DFT results

Calculations on Mn6FeNi7 (space group P4/mmm) with PBE yield a unit cell volume of 172.5 Å³ and a number of atoms in the cell of 14.
Calculations on KNaZnCdSbP (space group P3m1) with r2SCAN yield a unit cell volume of 159.6 Å³ and a number of atoms in the cell of 6.
With CHGNet 0.3.0 (machine-learned potential), we obtain for half-Heusler YPtBi a cell volume V (Z = 4) of 309.4 Å³.
With PBEsol, we obtain for ordered Sn0.375Ge0.625 (space group P-43m) a unit-cell volume (8 atoms) of 216.9 Å³.